Computed values

With r2SCAN+rVV10, we obtain for amorphous aluminum hafnium lanthanum oxide (Hf/(Al+Hf+La) = 0.38, La/(Al+Hf+La) = 0.22) (remark: a learned potential made the glass) a high-frequency relative permittivity (ε<sub>∞</sub>) of 3.77 and a zero-frequency dielectric constant of 17.3.